scheelite-type BaWO4 (I41/a) | r2SCAN meta-GGA | magnetic moment per atom 0.00 μB/atom
geikielite (TiMgO₃) (R3̄) | PBE0 | magnetic moment per atom 0.00 μB/atom
Mn7SiO12 (I41/acd) | HSEsol | magnetic moment per atom 1.45 μB/atom
ScZr2N3 (I4/mmm) | r2SCAN meta-GGA | magnetic moment per atom 0.00 μB/atom
Fe₅Ti₄Sc (P4/mmm) | r2SCAN meta-GGA | magnetic moment per atom 0.00 μB/atom
IrCr₃V₄ (P4/mmm) | r2SCAN meta-GGA | magnetic moment per atom 0.09 μB/atom
InFeZn₃O₆ (R3m) | r²SCAN+U | magnetic moment per atom 0.00 μB/atom
YFe₂O (Imma) | HSE06 hybrid DFT | magnetic moment per atom 0.03 μB/atom
krautite (MnHAsO₄·H₂O) | r²SCAN+U+rVV10 | magnetic moment per atom 0.00 μB/atom
chalcopyrite CuBS₂ | r²SCAN+rVV10 | magnetic moment per atom 0.00 μB/atom
CrAg₃S₄ (Pmn2₁) | r2SCAN meta-GGA | magnetic moment per atom 0.12 μB/atom
Y5Ru (C2/m) | r2SCAN meta-GGA | magnetic moment per atom 0.00 μB/atom
Cr₂SmSi₂ (I4/mmm) | TASK (remark: doubtful) | magnetic moment per atom 2.38 μB/atom
RaNp2N4 (Fd-3m) | r2SCAN meta-GGA | magnetic moment per atom 0.57 μB/atom
SnLu₂N (P6₃/mmc) | DFT (PBEsol) | magnetic moment per atom 0.00 μB/atom
TiFeBi₂O₆ (P2₁/c) | r²SCAN+U | magnetic moment per atom 0.00 μB/atom